Calculated properties

r2SCAN meta-GGA predicts that tetragonal molybdenum manganese gallium nitride (Mo2MnGaN) (P4/mmm, no. 123) has a resistivity–mean free path product along the worst axis of 14.1 ×10⁻¹⁶ Ω m² and a transport spin polarization Pt of -12 %.
r2SCAN+rVV10 gives monoclinic platinum vanadium sulfide (PtV2S6) (C2/m, no. 12) a resistivity–mean free path product along the worst axis of 157 ×10⁻¹⁶ Ω m².
r2SCAN meta-GGA gives tetragonal LaZn2Al2 intermetallic (I4/mmm, no. 139) a resistivity–mean free path product along the worst axis of 16.6 ×10⁻¹⁶ Ω m².
r2SCAN meta-GGA predicts that orthorhombic Au4Ga intermetallic (Cmmm, no. 65) has a resistivity–mean free path product along the worst axis of 11.3 ×10⁻¹⁶ Ω m².
r2SCAN meta-GGA gives tetragonal ScNb2Al intermetallic (P4/mmm, no. 123) a resistivity–mean free path product along the worst axis of 18.3 ×10⁻¹⁶ Ω m².
r2SCAN meta-GGA gives tetragonal Y5Si2B8 (P4/mbm, no. 127) a resistivity–mean free path product along the worst axis of 32.0 ×10⁻¹⁶ Ω m².
r2SCAN meta-GGA gives monoclinic Sc6O5N (C2/m, no. 12) a resistivity–mean free path product along the worst axis of 13.7 ×10⁻¹⁶ Ω m².
r2SCAN meta-GGA predicts that Sr2Pt4Ga3P (P-4m2) has a resistivity–mean free path product along the worst axis of 40.9 ×10⁻¹⁶ Ω m².
r2SCAN meta-GGA gives orthorhombic TaNb2MoCo2 intermetallic (Fmm2, no. 42) a resistivity–mean free path product along the worst axis of 16.0 ×10⁻¹⁶ Ω m².
r2SCAN meta-GGA gives orthorhombic Mg5Au6Sn intermetallic (Cmmm, no. 65) a resistivity–mean free path product along the worst axis of 16.7 ×10⁻¹⁶ Ω m².
r2SCAN meta-GGA gives orthorhombic Y2PdSn intermetallic (Amm2, no. 38) a resistivity–mean free path product along the worst axis of 70.7 ×10⁻¹⁶ Ω m².
r2SCAN meta-GGA predicts that monoclinic Sc6AuAs2Se3 (C2/m, no. 12) has a resistivity–mean free path product along the worst axis of 51.0 ×10⁻¹⁶ Ω m².
r2SCAN+rVV10 predicts that tetragonal La3YBi2 intermetallic (P-4m2, no. 115) has a resistivity–mean free path product along the worst axis of 62.9 ×10⁻¹⁶ Ω m² and a transport spin polarization Pt of 7 %.
r2SCAN meta-GGA gives hexagonal strontium nickel phosphide (Sr2Ni12P7) (P-6, no. 174) a resistivity–mean free path product along the worst axis of 35.1 ×10⁻¹⁶ Ω m².
r2SCAN meta-GGA gives monoclinic Zr2Ti3Co2 intermetallic (C2/m, no. 12) a resistivity–mean free path product along the worst axis of 18.8 ×10⁻¹⁶ Ω m².
r2SCAN meta-GGA gives tetragonal TaVMo intermetallic (P4/nmm, no. 129) a resistivity–mean free path product along the worst axis of 13.8 ×10⁻¹⁶ Ω m².
r2SCAN meta-GGA predicts that orthorhombic Ca2Zn2Al intermetallic (Immm, no. 71) has a resistivity–mean free path product along the worst axis of 20.7 ×10⁻¹⁶ Ω m².
r2SCAN meta-GGA predicts that trigonal La2Pd3AuSn2 intermetallic (P3m1, no. 156) has a resistivity–mean free path product along the worst axis of 26.3 ×10⁻¹⁶ Ω m².
r2SCAN meta-GGA gives orthorhombic lithium cerium germanide (LiCeGe2) (Pnma, no. 62) a resistivity–mean free path product along the worst axis of 80.8 ×10⁻¹⁶ Ω m² and a transport spin polarization Pt of -25 %.
r2SCAN meta-GGA gives hexagonal Zr6CrBi2 intermetallic (P-62m, no. 189) a resistivity–mean free path product along the worst axis of 47.4 ×10⁻¹⁶ Ω m² and a transport spin polarization Pt of 41 %.
r2SCAN meta-GGA predicts that tetragonal yttrium scandium gallium carbide (YSc2GaC) (P4/mmm, no. 123) has a resistivity–mean free path product along the worst axis of 450 ×10⁻¹⁶ Ω m².
r2SCAN meta-GGA gives monoclinic zirconium rhodium arsenide (Zr3Rh4As4) (Pm, no. 6) a resistivity–mean free path product along the worst axis of 46.0 ×10⁻¹⁶ Ω m².
r2SCAN meta-GGA gives orthorhombic lanthanum copper manganese selenide (La2CuMnSe5) (Cmc2_1, no. 36) a resistivity–mean free path product along the worst axis of 118 ×10⁻¹⁶ Ω m² and a transport spin polarization Pt of 77 %.
r2SCAN meta-GGA gives rhombohedral MnIr2Ga4 intermetallic (R-3m, no. 166) a resistivity–mean free path product along the worst axis of 38.0 ×10⁻¹⁶ Ω m² and a transport spin polarization Pt of -10 %.
r2SCAN meta-GGA gives rhombohedral lanthanum gadolinium oxide (LaGdO2) (R-3m, no. 166) a resistivity–mean free path product along the worst axis of 44.7 ×10⁻¹⁶ Ω m².
r2SCAN meta-GGA predicts that tetragonal Mg3Cu2 intermetallic (P4/mbm, no. 127) has a resistivity–mean free path product along the worst axis of 14.5 ×10⁻¹⁶ Ω m².
r2SCAN meta-GGA gives hexagonal VCrIr6 intermetallic (P-6m2, no. 187) a resistivity–mean free path product along the worst axis of 15.5 ×10⁻¹⁶ Ω m².
r2SCAN meta-GGA predicts that CoNi4Ir (P-1) has a resistivity–mean free path product along the worst axis of 15.7 ×10⁻¹⁶ Ω m² and a transport spin polarization Pt of 42 %.
r2SCAN meta-GGA predicts that Co2Ni13 (P-1) has a resistivity–mean free path product along the worst axis of 8.17 ×10⁻¹⁶ Ω m² and a transport spin polarization Pt of 68 %.
r2SCAN meta-GGA predicts that orthorhombic ScHfZn3 intermetallic (Cmcm, no. 63) has a resistivity–mean free path product along the worst axis of 33.2 ×10⁻¹⁶ Ω m².
r2SCAN meta-GGA gives tetragonal CaRh4In6 intermetallic (I-42m, no. 121) a resistivity–mean free path product along the worst axis of 23.9 ×10⁻¹⁶ Ω m².
r2SCAN meta-GGA gives tetragonal TiNb2 intermetallic (I4/mmm, no. 139) a resistivity–mean free path product along the worst axis of 7.71 ×10⁻¹⁶ Ω m².